DFT results

cubic silicon hexaboride
functional: r2SCAN
remark: from a calculation that gave no moduli
elastic constant C11: 418 GPa
elastic constant C12: 22.7 GPa
elastic constant C13: 22.7 GPa
elastic constant C33: 418 GPa
elastic constant C44: -13.1 GPa
elastic constant C66: -13.1 GPa